Computed values

ErIr₃B₂ (P6/mmm) was studied in r2SCAN meta-GGA, where its absorption cross section per unit volume of a small sphere in water from 400 to 700 nm equals 15 μm²/μm³ and its absorption cross section per unit volume of a small sphere in water from 700 to 1350 nm equals 4.8 μm²/μm³.
ordered Ba₀.₇₅Sr₀.₂₅Zn (P4/mmm) was studied in r2SCAN meta-GGA, where its absorption cross section per unit volume of a small sphere in water from 400 to 700 nm equals 39 μm²/μm³ and its absorption cross section per unit volume of a small sphere in water from 700 to 1350 nm equals 7.6 μm²/μm³.
Within r2SCAN meta-GGA, PdAu₅Zn₈ (I4̄) is found to have an absorption cross section per unit volume of a small sphere in water from 400 to 700 nm of 11 μm²/μm³ and an absorption cross section per unit volume of a small sphere in water from 700 to 1350 nm of 1.4 μm²/μm³.
Zn₂Al (P3̄m1) was studied in r2SCAN meta-GGA, where its absorption cross section per unit volume of a small sphere in water from 400 to 700 nm equals 5.0 μm²/μm³ and its absorption cross section per unit volume of a small sphere in water from 700 to 1350 nm equals 0.92 μm²/μm³.
Within r2SCAN meta-GGA, AlRhO2 (P63/mmc) is found to have an absorption cross section per unit volume of a small sphere in water from 400 to 700 nm of 31 μm²/μm³ and an absorption cross section per unit volume of a small sphere in water from 700 to 1350 nm of 1.5 μm²/μm³.
Within r2SCAN meta-GGA, BaCaGa₃ (Cmcm) is found to have an absorption cross section per unit volume of a small sphere in water from 400 to 700 nm of 18 μm²/μm³ and an absorption cross section per unit volume of a small sphere in water from 700 to 1350 nm of 6.2 μm²/μm³.
Within r2SCAN meta-GGA, Rh₂CuAl (Fm3̄m) is found to have an absorption cross section per unit volume of a small sphere in water from 400 to 700 nm of 17 μm²/μm³ and an absorption cross section per unit volume of a small sphere in water from 700 to 1350 nm of 6.2 μm²/μm³.
FePd₆Te (P4/mmm) was studied in r2SCAN meta-GGA, where its absorption cross section per unit volume of a small sphere in water from 400 to 700 nm equals 14 μm²/μm³ and its absorption cross section per unit volume of a small sphere in water from 700 to 1350 nm equals 3.6 μm²/μm³.
Within r2SCAN meta-GGA, CaRh₆SiP₃ (P6̄m2) is found to have an absorption cross section per unit volume of a small sphere in water from 400 to 700 nm of 12 μm²/μm³ and an absorption cross section per unit volume of a small sphere in water from 700 to 1350 nm of 5.2 μm²/μm³.
Mn₃Ge (Pm3̄n) was studied in r2SCAN meta-GGA, where its absorption cross section per unit volume of a small sphere in water from 400 to 700 nm equals 14 μm²/μm³ and its absorption cross section per unit volume of a small sphere in water from 700 to 1350 nm equals 6.0 μm²/μm³.
Ba4SrTa3O12 (Im-3m) was studied in r2SCAN meta-GGA, where its absorption cross section per unit volume of a small sphere in water from 400 to 700 nm equals 0.75 μm²/μm³ and its absorption cross section per unit volume of a small sphere in water from 700 to 1350 nm equals 3.1 μm²/μm³.
LaAu₃Al₂ (Cmmm) was studied in r2SCAN meta-GGA, where its absorption cross section per unit volume of a small sphere in water from 400 to 700 nm equals 21 μm²/μm³ and its absorption cross section per unit volume of a small sphere in water from 700 to 1350 nm equals 6.3 μm²/μm³.
Ti₄V₂Si₃C₃ (C2/c) was studied in r2SCAN meta-GGA, where its absorption cross section per unit volume of a small sphere in water from 400 to 700 nm equals 12 μm²/μm³ and its absorption cross section per unit volume of a small sphere in water from 700 to 1350 nm equals 6.6 μm²/μm³.
Within r2SCAN meta-GGA, RhPb (P6/mmm) is found to have an absorption cross section per unit volume of a small sphere in water from 400 to 700 nm of 17 μm²/μm³ and an absorption cross section per unit volume of a small sphere in water from 700 to 1350 nm of 2.8 μm²/μm³.
SrHfZn4 (P6/mmm) was studied in r2SCAN meta-GGA, where its absorption cross section per unit volume of a small sphere in water from 400 to 700 nm equals 18 μm²/μm³ and its absorption cross section per unit volume of a small sphere in water from 700 to 1350 nm equals 5.8 μm²/μm³.
Within r2SCAN meta-GGA, La₂Zn₂InGa (P3m1) is found to have an absorption cross section per unit volume of a small sphere in water from 400 to 700 nm of 16 μm²/μm³ and an absorption cross section per unit volume of a small sphere in water from 700 to 1350 nm of 3.4 μm²/μm³.